Simulation summary

Crystal & System & Method & Remark & Vertical level position in the gap measured from EV, charge change -1 to 0 [eV] & -1 → 0 charge transition level below the conduction band bottom, atoms fixed in the relaxed structure of charge state -1 [eV] \\
\hline
a-O62.5Al25Hf12.5 & interstitial hydrogen atom, site average & HSE06 hybrid DFT & this method missed its lab check; a learned potential made the glass & 0.36 & 5.37 \\